Sr9Cu2Zn4O14 (space group C2/m), Cu on Zn's site, site 4i at 0.4 0 0.46, in the growth that favours it most by r²SCAN with HSE06 band edges (remark: further charges may be stable) → E_f(q = 0, E_F = E_VBM) 0.72 eV, E_f(q = -1, E_F = E_VBM) 2.84 eV
Cr2TlBr6 (space group #162) by r²SCAN+U+rVV10 → number of electrons in occupied 6s states per Tl atom 2.0, mean energy of the filled thallium 6s states measured from the Fermi level -4.91 eV, number of electrons in occupied 6p states per Tl atom 0.8, number of electrons in occupied 3d states per Cr atom 4.6, mean energy of the filled chromium 3d states measured from the Fermi level -3.21 eV, number of electrons in occupied 4p states per Br atom 5.4